| compound | symmetry | theory | B_0 [GPa] |
|---|---|---|---|
| orthorhombic CaY2CrFe2C6 | Amm2 | DFT (r2SCAN) | 127 |
| ZrNi4P2 | P42/mnm | DFT (r2SCAN) | 212 |
| monoclinic SrMoO3(HAsO4)·H2O | C2/c | DFT (r2SCAN) | 43 |
| trigonal Rb2NaMnH6 (rubidium sodium manganese hydride) | P-3m1 | BEEF-vdW | 13 |